Br6CaKTi (C2/c) was studied in r2SCAN+U+rVV10, where its cell volume per atom equals 33.2 A^3/atom.
MgSe2 (Pnnm) was studied in r2SCAN meta-GGA, where its cell volume per atom equals 23.2 A^3/atom.